Computed values

Compound	Space group	Method	Result
Ti2Co2Ir2ZnIn	P-4m2	DFT-r2SCAN	imaginary dielectric function ε$_2$ (interband only) at 0.5 eV 26; imaginary dielectric function ε$_2$ (interband only) at 0.75 eV 33; imaginary dielectric function ε$_2$ (interband only) at 1 eV 25; imaginary dielectric function ε$_2$ (interband only) at 1.25 eV 15; imaginary dielectric function ε$_2$ (interband only) at 1.5 eV 16; imaginary dielectric function ε$_2$ (interband only) at 2 eV 22
YPtSn$_3$	I4mm	DFT-r2SCAN	imaginary dielectric function ε$_2$ (interband only) at 3 eV 19; imaginary dielectric function ε$_2$ (interband only) at 5 eV 6.6
CoPtZn2	P4/mmm	DFT-r2SCAN	imaginary dielectric function ε$_2$ (interband only) at 0.5 eV 43; imaginary dielectric function ε$_2$ (interband only) at 0.75 eV 40; imaginary dielectric function ε$_2$ (interband only) at 1 eV 44; imaginary dielectric function ε$_2$ (interband only) at 1.25 eV 34; imaginary dielectric function ε$_2$ (interband only) at 1.5 eV 28; imaginary dielectric function ε$_2$ (interband only) at 2 eV 23
Ca$_3$Mg$_4$Rh$_4$	Immm	DFT-r2SCAN	imaginary dielectric function ε$_2$ (interband only) at 3 eV 12; imaginary dielectric function ε$_2$ (interband only) at 5 eV 2.7
InTa3Se6	P63/mcm	r2SCAN+rVV10	imaginary dielectric function ε$_2$ (interband only) at 3 eV 9.1; imaginary dielectric function ε$_2$ (interband only) at 5 eV 11
Nb$_3$Rh$_2$Pt	P4/mmm	DFT-r2SCAN	imaginary dielectric function ε$_2$ (interband only) at 3 eV 19; imaginary dielectric function ε$_2$ (interband only) at 5 eV 13
Ba$_4$Pd$_3$Au	Pmm2	DFT-r2SCAN	imaginary dielectric function ε$_2$ (interband only) at 3 eV 9.8; imaginary dielectric function ε$_2$ (interband only) at 5 eV 4.0
ScHf2NbN4	P2/m	DFT-r2SCAN	imaginary dielectric function ε$_2$ (interband only) at 3 eV 2.4; imaginary dielectric function ε$_2$ (interband only) at 5 eV 3.6
Ti6WRu5	Immm	DFT-r2SCAN	imaginary dielectric function ε$_2$ (interband only) at 3 eV 25; imaginary dielectric function ε$_2$ (interband only) at 5 eV 15
ScMgIn	P3m1	DFT-r2SCAN	imaginary dielectric function ε$_2$ (interband only) at 3 eV 14; imaginary dielectric function ε$_2$ (interband only) at 5 eV 6.8
MgZrZn2	P4/mmm	DFT-r2SCAN	imaginary dielectric function ε$_2$ (interband only) at 3 eV 21; imaginary dielectric function ε$_2$ (interband only) at 5 eV 5.6
Pd$_8$Zn$_2$Se	Immm	DFT-r2SCAN	imaginary dielectric function ε$_2$ (interband only) at 3 eV 11; imaginary dielectric function ε$_2$ (interband only) at 5 eV 5.2
Ag$_8$Te	I4/mmm	DFT-r2SCAN	imaginary dielectric function ε$_2$ (interband only) at 3 eV 8.1; imaginary dielectric function ε$_2$ (interband only) at 5 eV 4.4
Hf$_2$TiPt$_9$	P4/mmm	DFT-r2SCAN	imaginary dielectric function ε$_2$ (interband only) at 3 eV 30; imaginary dielectric function ε$_2$ (interband only) at 5 eV 10
GeP$_2$	Pa-3	DFT-r2SCAN	imaginary dielectric function ε$_2$ (interband only) at 0.5 eV 23; imaginary dielectric function ε$_2$ (interband only) at 0.75 eV 23; imaginary dielectric function ε$_2$ (interband only) at 1 eV 19; imaginary dielectric function ε$_2$ (interband only) at 1.25 eV 16; imaginary dielectric function ε$_2$ (interband only) at 1.5 eV 15; imaginary dielectric function ε$_2$ (interband only) at 2 eV 23
BaLa$_2$ScO$_5$	Immm	DFT-r2SCAN	imaginary dielectric function ε$_2$ (interband only) at 3 eV 1.0; imaginary dielectric function ε$_2$ (interband only) at 5 eV 1.9
Y3Mg2Ag	P4/mmm	DFT-r2SCAN	imaginary dielectric function ε$_2$ (interband only) at 0.5 eV 50; imaginary dielectric function ε$_2$ (interband only) at 0.75 eV 31; imaginary dielectric function ε$_2$ (interband only) at 1 eV 22; imaginary dielectric function ε$_2$ (interband only) at 1.25 eV 19; imaginary dielectric function ε$_2$ (interband only) at 1.5 eV 18; imaginary dielectric function ε$_2$ (interband only) at 2 eV 14
Ti$_4$Mo$_5$	C2/m	DFT-r2SCAN	imaginary dielectric function ε$_2$ (interband only) at 3 eV 22; imaginary dielectric function ε$_2$ (interband only) at 5 eV 13
Mg$_2$Pd$_8$Se	Immm	DFT-r2SCAN	imaginary dielectric function ε$_2$ (interband only) at 3 eV 11; imaginary dielectric function ε$_2$ (interband only) at 5 eV 5.5
Sr$_2$Pt$_7$GaP$_3$	I-4m2	DFT-r2SCAN	imaginary dielectric function ε$_2$ (interband only) at 0.5 eV 46; imaginary dielectric function ε$_2$ (interband only) at 0.75 eV 39; imaginary dielectric function ε$_2$ (interband only) at 1 eV 37; imaginary dielectric function ε$_2$ (interband only) at 1.25 eV 27; imaginary dielectric function ε$_2$ (interband only) at 1.5 eV 31; imaginary dielectric function ε$_2$ (interband only) at 2 eV 19
YbMn$_2$Sb$_2$	P-3m1	r2SCAN+rVV10	imaginary dielectric function ε$_2$ (interband only) at 0.5 eV 12; imaginary dielectric function ε$_2$ (interband only) at 0.75 eV 8.9; imaginary dielectric function ε$_2$ (interband only) at 1 eV 5.9; imaginary dielectric function ε$_2$ (interband only) at 1.25 eV 5.2; imaginary dielectric function ε$_2$ (interband only) at 1.5 eV 5.8; imaginary dielectric function ε$_2$ (interband only) at 2 eV 9.5
Sc2PtGa3	P3m1	DFT-r2SCAN	imaginary dielectric function ε$_2$ (interband only) at 3 eV 15; imaginary dielectric function ε$_2$ (interband only) at 5 eV 9.9
Ba$_3$Pt$_2$Au	Cmmm	DFT-r2SCAN	imaginary dielectric function ε$_2$ (interband only) at 0.5 eV 16; imaginary dielectric function ε$_2$ (interband only) at 0.75 eV 5.8; imaginary dielectric function ε$_2$ (interband only) at 1 eV 3.8; imaginary dielectric function ε$_2$ (interband only) at 1.25 eV 3.5; imaginary dielectric function ε$_2$ (interband only) at 1.5 eV 5.0; imaginary dielectric function ε$_2$ (interband only) at 2 eV 16
Ta$_3$AsS$_3$	P6$_3$/m	DFT-r2SCAN	imaginary dielectric function ε$_2$ (interband only) at 0.5 eV 28; imaginary dielectric function ε$_2$ (interband only) at 0.75 eV 22; imaginary dielectric function ε$_2$ (interband only) at 1 eV 13; imaginary dielectric function ε$_2$ (interband only) at 1.25 eV 10; imaginary dielectric function ε$_2$ (interband only) at 1.5 eV 11; imaginary dielectric function ε$_2$ (interband only) at 2 eV 11